Calculated properties

| compound | space group | functional | result | observed |
|---|---|---|---|---|
| Sc2Cu2Be15 | R-3m | DFT (PBE) | formation energy from the elements -0.17 eV per atom | - |
| Li2SrSnS4 | #121 | r2SCAN+rVV10 | density 3.28 g cm⁻³; signed distance to the hull of all other phases (positive above) -15 meV atom⁻¹; cohesion energy 4.06 eV per atom | density 3.296 g/cm³ (tetragonal, calculated from X-ray cell) |